* rhombohedral ordered RuSi₀.₂₅Ge₀.₇₅ (R3): SevenNet-l3i5 (machine-learned potential) second-order elastic constant C44 38.82 GPa, ν_VRH 0.348, longitudinal wave velocity of the polycrystalline aggregate 4.712 km/s, S-wave velocity of the polycrystalline material 2.275 km/s, ΘD (elastic) 312.8 K
* hexagonal NbMoHfC (P6̄m2): SevenNet-0 (machine-learned potential) second-order elastic constant C44 29.37 GPa, ν_VRH 0.384, longitudinal wave velocity of the polycrystalline aggregate 4.666 km/s, S-wave velocity of the polycrystalline material 2.025 km/s, ΘD (elastic) 271.9 K